YOI/MoSeTe heterobilayer; r²SCAN+rVV10 with HSE06 band edges; electron barrier from the bottom layer into the top layer: 0.951 eV